DFT results

CdPb4Se3Te2 in Cm, monoclinic / DFT (r2SCAN) / mean distance between the lead site and the 4 closest atoms: 3.111 Å